Crystal	Symmetry	System	Theory	Result
calcium copper chromium sulfide (CaCuCrS3)	P21/m	-	r2SCAN meta-GGA	mean Cr spin magnetic moment including the spin polarization it induces 3 μ_B
CuIn5Te8	P-42m	at 300 K	r2SCAN+rVV10	phonon frequency below which 50% of the heat is carried for a grain size of 100 nm 32 cm-1; phonon frequency below which 90% of the heat is carried for a grain size of 100 nm 57 cm-1
rubidium calcium plutonium bromide (RbCaPuBr6)	P-31c	-	r2SCAN+U	Vzz at the Rb nucleus -0.51 ×10²¹ V/m²; EFG asymmetry parameter η at the Rb site 0.50; absolute value of eQV_zz/h at the rubidium nucleus 1.66 MHz; highest zero-field quadrupole resonance frequency of the Rb nuclei 0.861 MHz; Vzz at the Ca nucleus -0.122 ×10²¹ V/m²; EFG asymmetry parameter η at the Ca site 0.85
Rb3AuI2	I4/mmm	(100) surface, 10.2 Å film	r2SCAN+D4	calculated band-gap energy 3.23 eV